Formula; Space group; Case; Method; Longest Sb–neighbour distance in the first coordination sphere [Å]
AlGa2P2Sb; Cm; -2% biaxial strain in the (100) plane; r²SCAN; 2.642